Computed values

Sr2Ni2Cu (Immm) by r2SCAN → electrons per atom (filled shells, Ni 3d) 9.1, band centre from the Fermi level (filled shells, Ni 3d) -1.29 eV, electrons per atom (filled shells, Cu 3d) 9.8, band centre from the Fermi level (filled shells, Cu 3d) -2.92 eV
La-Ni-Sn compound La2Ni2Sn (P4/mbm) by r2SCAN → shear modulus 25.2 GPa, Young's modulus 67.6 GPa, Poisson ratio 0.34, density 7.60 g/cm³, hydrostatic bulk modulus 70.3 GPa, universal anisotropy index 1.3
TiIrBi (F-43m) by PBEsol → electron effective mass 0.20 electron masses
MnNb4O12 (manganese niobium oxide) (P1) by r2SCAN+U → elastic constant (C44) 47.3 GPa, elastic constant (C55) 50.0 GPa, elastic constant (C66) 65.5 GPa, elastic constant (C14) 7.5 GPa, elastic constant (C15) -1.0 GPa, elastic constant (C16) -0.1 GPa
BaAl2Ti2O8 (P-3) by r2SCAN → formation energy -3.3 eV per atom
cotunnite HfO2 (Pnma) by r2SCAN → mean Bader charge (Hf) 2.71 e, mean Bader charge (O) -1.36 e
Ba2BiSbO6 (10-11) [R-3]/AlGaN2 (010) [Pmc21] [wurtzite (10-10)] by r2SCAN+rVV10 with HSE06 band edges → valence offset (film less substrate) 0.631 eV, conduction offset (film less substrate) -1.06 eV
RbNbF6 (rubidium niobium fluoride) (R-3) by r2SCAN → electron effective mass 26.00 electron masses